Gd<sub>2</sub>SbO<sub>4</sub>Cl in I4/mmm, #139; r2SCAN+rVV10; mean atomic volume: 16 Å³ per atom
Li<sub>3</sub>Ag<sub>9</sub>Au<sub>4</sub>Te<sub>8</sub> in C2, #5; r2SCAN+rVV10; mean atomic volume: 23 Å³ per atom